YCo$_{3}$Al$_{2}$ (space group P6/mmm, no. 191) / DFT-r2SCAN / real part ε$_{1}$ of the complex permittivity for 633 nm light: -3.3 / Im(ε) at 633 nm: 17